DFT results

1. AlNb3O24P6 [R3], holes: r2SCAN+SOC (remark: The holes are so heavy that they may hop rather than move in bands, which the calculation assumes) Seebeck coefficient at 300 K (doping 1e+18 per cm³) 725 μV/K, Seebeck coefficient at 300 K (doping 1e+19 per cm³) 527 μV/K, Seebeck coefficient at 300 K (doping 1e+20 per cm³) 332 μV/K, Seebeck coefficient at 300 K (doping 1e+21 per cm³) 156 μV/K
2. Cu2GeHgS3Se [Cm], n-type carriers: HSE06+SOC Seebeck coefficient at 300 K (doping 1e+18 per cm³) -237 μV/K, Seebeck coefficient at 300 K (doping 1e+19 per cm³) -85 μV/K, Seebeck coefficient at 300 K (doping 1e+20 per cm³) -27 μV/K
3. Ag2BaO4 [I41/a], holes: r2SCAN+SOC (remark: The undoped crystal's own electrons and holes change the coefficient by 10 μV/K or more up to 10¹⁹ per cm³ at 900 K, and the second set's often at heavier doping and lower temperature too. Those values hang on the gap, and on giving electrons and holes the same relaxation time. r2SCAN usually makes a gap too narrow; The holes are so heavy that they may hop rather than move in bands, which the calculation assumes) Seebeck coefficient at 300 K (doping 1e+18 per cm³) 801 μV/K, Seebeck coefficient at 300 K (doping 1e+19 per cm³) 603 μV/K, Seebeck coefficient at 300 K (doping 1e+20 per cm³) 405 μV/K, Seebeck coefficient at 300 K (doping 1e+21 per cm³) 212 μV/K
4. triclinic CaGe2O5, n-type carriers: r2SCAN+SOC Seebeck coefficient at 300 K (doping 1e+18 per cm³) -362 μV/K, Seebeck coefficient at 300 K (doping 1e+19 per cm³) -176 μV/K, Seebeck coefficient at 300 K (doping 1e+20 per cm³) -51 μV/K
5. GeMgO3 [P21/m], holes: HSE06+SOC Seebeck coefficient at 300 K (doping 1e+18 per cm³) 763 μV/K, Seebeck coefficient at 300 K (doping 1e+19 per cm³) 565 μV/K, Seebeck coefficient at 300 K (doping 1e+20 per cm³) 369 μV/K, Seebeck coefficient at 300 K (doping 1e+21 per cm³) 186 μV/K
6. BaO8P2Sr2 [R-3m], holes: HSE06+SOC Seebeck coefficient at 300 K (doping 1e+18 per cm³) 780 μV/K, Seebeck coefficient at 300 K (doping 1e+19 per cm³) 582 μV/K, Seebeck coefficient at 300 K (doping 1e+20 per cm³) 386 μV/K, Seebeck coefficient at 300 K (doping 1e+21 per cm³) 199 μV/K
7. As2O8ScY [I-4m2], n-type carriers: HSE06+SOC Seebeck coefficient at 300 K (doping 1e+18 per cm³) -412 μV/K, Seebeck coefficient at 300 K (doping 1e+19 per cm³) -221 μV/K, Seebeck coefficient at 300 K (doping 1e+20 per cm³) -78 μV/K, Seebeck coefficient at 300 K (doping 1e+21 per cm³) -43 μV/K
8. F7LaSn [P21/c], n-type carriers: HSE06+SOC Seebeck coefficient at 300 K (doping 1e+18 per cm³) -468 μV/K, Seebeck coefficient at 300 K (doping 1e+19 per cm³) -274 μV/K, Seebeck coefficient at 300 K (doping 1e+20 per cm³) -110 μV/K
9. F7K3Si [P4/mbm], holes: HSE06+SOC (remark: The holes are so heavy that they may hop rather than move in bands, which the calculation assumes) Seebeck coefficient at 300 K (doping 1e+18 per cm³) 854 μV/K, Seebeck coefficient at 300 K (doping 1e+19 per cm³) 656 μV/K, Seebeck coefficient at 300 K (doping 1e+20 per cm³) 458 μV/K, Seebeck coefficient at 300 K (doping 1e+21 per cm³) 258 μV/K
10. LaMg2N4Ta [Pmn21], n-type carriers: r2SCAN+SOC Seebeck coefficient at 300 K (doping 1e+18 per cm³) -423 μV/K, Seebeck coefficient at 300 K (doping 1e+19 per cm³) -230 μV/K, Seebeck coefficient at 300 K (doping 1e+20 per cm³) -78 μV/K, Seebeck coefficient at 300 K (doping 1e+21 per cm³) -27 μV/K
11. Ba3Cu2O5S2Sc2 [I4/mmm], n-type carriers: HSE06+SOC Seebeck coefficient at 300 K (doping 1e+18 per cm³) -408 μV/K, Seebeck coefficient at 300 K (doping 1e+19 per cm³) -216 μV/K, Seebeck coefficient at 300 K (doping 1e+20 per cm³) -65 μV/K
12. B1 AlN, holes: r2SCAN+SOC Seebeck coefficient at 300 K (doping 1e+18 per cm³) 641 μV/K, Seebeck coefficient at 300 K (doping 1e+19 per cm³) 443 μV/K, Seebeck coefficient at 300 K (doping 1e+20 per cm³) 250 μV/K, Seebeck coefficient at 300 K (doping 1e+21 per cm³) 88 μV/K
13. RbCa2Ta3O10 [P4/mmm], electrons: r2SCAN+SOC Seebeck coefficient at 300 K (doping 1e+18 per cm³) -434 μV/K, Seebeck coefficient at 300 K (doping 1e+19 per cm³) -236 μV/K, Seebeck coefficient at 300 K (doping 1e+20 per cm³) -59 μV/K
14. Br5Sn2Tl [I4/mcm], n-type carriers: HSE06+SOC Seebeck coefficient at 300 K (doping 1e+18 per cm³) -492 μV/K, Seebeck coefficient at 300 K (doping 1e+19 per cm³) -294 μV/K, Seebeck coefficient at 300 K (doping 1e+20 per cm³) -107 μV/K, Seebeck coefficient at 300 K (doping 1e+21 per cm³) -44 μV/K
15. α-AgS2Sb [C2/c], holes: HSE06+SOC Seebeck coefficient at 300 K (doping 1e+18 per cm³) 663 μV/K, Seebeck coefficient at 300 K (doping 1e+19 per cm³) 465 μV/K, Seebeck coefficient at 300 K (doping 1e+20 per cm³) 274 μV/K, Seebeck coefficient at 300 K (doping 1e+21 per cm³) 105 μV/K
16. KTaB2O6 [Pmn21], electrons: r2SCAN+SOC Seebeck coefficient at 300 K (doping 1e+18 per cm³) -549 μV/K, Seebeck coefficient at 300 K (doping 1e+19 per cm³) -352 μV/K, Seebeck coefficient at 300 K (doping 1e+20 per cm³) -172 μV/K, Seebeck coefficient at 300 K (doping 1e+21 per cm³) -57 μV/K
17. GaOPSr [P63mc], holes: HSE06+SOC Seebeck coefficient at 300 K (doping 1e+18 per cm³) 478 μV/K, Seebeck coefficient at 300 K (doping 1e+19 per cm³) 291 μV/K, Seebeck coefficient at 300 K (doping 1e+20 per cm³) 150 μV/K, Seebeck coefficient at 300 K (doping 1e+21 per cm³) 42 μV/K
18. CsCl-type RuSi [Pm-3m], holes: HSE06+SOC Seebeck coefficient at 300 K (doping 1e+18 per cm³) -9 μV/K, Seebeck coefficient at 300 K (doping 1e+19 per cm³) -9 μV/K, Seebeck coefficient at 300 K (doping 1e+20 per cm³) -9 μV/K, Seebeck coefficient at 300 K (doping 1e+21 per cm³) -8 μV/K
19. Au2CaF12 [C2], n-type carriers: HSE06+SOC (remark: The electrons are so heavy that they may hop rather than move in bands, which the calculation assumes) Seebeck coefficient at 300 K (doping 1e+18 per cm³) -730 μV/K, Seebeck coefficient at 300 K (doping 1e+19 per cm³) -532 μV/K, Seebeck coefficient at 300 K (doping 1e+20 per cm³) -335 μV/K, Seebeck coefficient at 300 K (doping 1e+21 per cm³) -147 μV/K
20. Hf2Ni2GaSb [I-42d], electrons: r2SCAN+SOC (remark: The undoped crystal's own electrons and holes change the coefficient by 10 μV/K or more up to 10¹⁸ per cm³ at 600 K and up to 10¹⁹ at 900 K, and the second set's often at heavier doping and lower temperature too. Those values hang on the gap, and on giving electrons and holes the same relaxation time. HSE06 gives these bands a gap of 0.50 eV) Seebeck coefficient at 300 K (doping 1e+18 per cm³) -534 μV/K, Seebeck coefficient at 300 K (doping 1e+19 per cm³) -341 μV/K, Seebeck coefficient at 300 K (doping 1e+20 per cm³) -173 μV/K, Seebeck coefficient at 300 K (doping 1e+21 per cm³) -47 μV/K